Within r2SCAN meta-GGA, Ca₃Ga₂GeSi (Imm2) is found to have a VLT (10 nm film) of 27 %, a spectral width of the indefinite-permittivity range of 0.62 eV and an interband ε_2 averaged over 800–2500 nm of 8.9.